Simulation summary

According to r2SCAN+rVV10, CeY2I6 (space group C2/m) has a 5d orbital population per Ce atom (occupied states) of 2.2, a 4f orbital population per Ce atom (occupied states) of 1.3, a mean energy of the filled cerium 4f states measured from the valence band edge of -0.09 eV, a 4d orbital population per Y atom (occupied states) of 2.0, a 5p orbital population per I atom (occupied states) of 5.2 and a mean energy of the filled iodine 5p states measured from the valence band edge of -4.14 eV.
According to r2SCAN+rVV10, CsTlVS3 (space group P-1) has a mean Bader effective charge QB of Cs of 0.82 e, a mean Bader effective charge QB of Tl of 0.62 e, a mean Bader effective charge QB of V of 1.49 e and a mean Bader effective charge QB of S of -0.98 e.